Computed values

Experimentally, NaHSO4 (P-1) has a density of 2.4 g/cm³ and a cohesive energy of 651.4 kcal/mol (standard atomization enthalpy). According to DFT (r2SCAN), NaHSO$_{4}$ (P1) has a density of 2.52 g/cm³ and a cohesive energy of 4.13 eV/atom. At the r²SCAN+rVV10 level, ZnNa$_{2}$Se$_{2}$ (Ibam) shows a density of 3.87 g/cm³ and a cohesive energy of 2.97 eV/atom. According to DFT (r2SCAN), IrV$_{3}$N (R-3c) has a density of 10.07 g/cm³, a cohesive energy of 6.02 eV/atom and a states at Fermi level of 0.883 per eV per atom. At the DFT-PBE level, LaCu2In (Fm-3m) shows a density of 7.69 g/cm³, an energy above competing phases of 45 meV/atom, a cohesive energy of 3.68 eV/atom and a states at Fermi level of 0.40 per eV per atom.